First-principles data

Compound & Space group & Method & Result \\
\hline
CrFe2SnC & C2/m & r²SCAN & convex hull distance ΔE$_{hull}$ 130 meV/atom; cohesive energy 4.61 eV atom⁻¹; D(E$_F$) 0.42 per eV per atom; γ$_{band}$ 4.95 mJ/(mol K²); D$_{calc}$ 7.68 g/cm³; formation energy per atom including spin-orbit coupling 0.129 eV atom⁻¹ \\
CaCu2Zn10 & Fmmm & r²SCAN & convex hull distance ΔE$_{hull}$ 44 meV/atom; cohesive energy 2.06 eV atom⁻¹; D(E$_F$) 0.36 per eV per atom; γ$_{band}$ 11.0 mJ/(mol K²); D$_{calc}$ 7.06 g/cm³ \\
NbTeTi$_2$ & P4/mmm & r²SCAN & convex hull distance ΔE$_{hull}$ 65 meV/atom; cohesive energy 4.90 eV atom⁻¹; D(E$_F$) 0.67 per eV per atom; γ$_{band}$ 6.32 mJ/(mol K²); D$_{calc}$ 7.19 g/cm³; formation energy per atom including spin-orbit coupling -0.372 eV atom⁻¹ \\
CrB-type BNi & - & PBEsol+DMFT & γ$_{el}$ 1.440 mJ/(mol K²) \\